Calculations on monoclinic Sc4SiSe3 (P2/c, no. 13) with r2SCAN yield a density of states at the Fermi level of 0.39 per eV per atom. Calculations on Sr2MgRh4Bi3 (P-4m2) with r2SCAN yield a density of states at the Fermi level of 0.61 per eV per atom. With r2SCAN, we obtain for orthorhombic Hf2RhIrGe2 (Pmc21, no. 26) a density of states at the Fermi level of 0.62 per eV per atom. Calculations on SrAgZn2Ge (Imm2) with r2SCAN yield a density of states at the Fermi level of 0.32 per eV per atom. Calculations on Ti4Ni2As3 (Amm2) with r2SCAN yield a density of states at the Fermi level of 0.57 per eV per atom. With r2SCAN, we obtain for monoclinic V2WMo2 (C2/m, no. 12) a density of states at the Fermi level of 0.53 per eV per atom. With r2SCAN, we obtain for orthorhombic SrPt5P2 (Immm, no. 71) a density of states at the Fermi level of 0.60 per eV per atom. With r2SCAN, we obtain for Ti4IrPd (P4/mmm) a density of states at the Fermi level of 0.53 per eV per atom. With r2SCAN+rVV10, we obtain for orthorhombic CsNaMnS3 (Cmcm, no. 63) a density of states at the Fermi level of 0.23 per eV per atom. Calculations on triclinic Ag4Ga2Al (P-1, no. 2) with r2SCAN yield a density of states at the Fermi level of 0.25 per eV per atom. Calculations on tetragonal Y2Pd3ZnGa4 (P-4m2, no. 115) with r2SCAN yield a density of states at the Fermi level of 0.55 per eV per atom. Calculations on tetragonal HfTiCuAu (P4mm, no. 99) with r2SCAN yield a density of states at the Fermi level of 0.54 per eV per atom. Calculations on Mg8InGa2 (C2/m) with r2SCAN yield a density of states at the Fermi level of 0.33 per eV per atom. With r2SCAN, we obtain for cubic HfNbMo4 (F-43m, no. 216) a density of states at the Fermi level of 0.56 per eV per atom. Calculations on cubic AgZn7 (Fm-3m, no. 225) with r2SCAN yield a density of states at the Fermi level of 0.31 per eV per atom. Calculations on orthorhombic scandium digermanide (Cmcm, no. 63) with r2SCAN yield a density of states at the Fermi level of 0.37 per eV per atom. Calculations on YNiCu2 (R3m) with r2SCAN yield a density of states at the Fermi level of 0.50 per eV per atom. Calculations on BaIn2As2 (R-3m) with r2SCAN+rVV10 yield a density of states at the Fermi level of 0.002 per eV per atom. Calculations on Pd2GaTe3 (P-3m1) with r2SCAN+rVV10 yield a density of states at the Fermi level of 0.31 per eV per atom. With r2SCAN, we obtain for tetragonal Lu2OsPd (P4/mmm, no. 123) a density of states at the Fermi level of 0.26 per eV per atom. Calculations on hexagonal Zr5Sn3 (P63/mcm, no. 193) with r2SCAN yield a density of states at the Fermi level of 0.49 per eV per atom. Calculations on monoclinic CrTi2Se6 (C2/m, no. 12) with r2SCAN+rVV10 yield a density of states at the Fermi level of 0.23 per eV per atom. Calculations on CaCuSn2 (Cmcm) with r2SCAN yield a density of states at the Fermi level of 0.32 per eV per atom. With r2SCAN, we obtain for Y4MgCu (F-43m) a density of states at the Fermi level of 1.03 per eV per atom.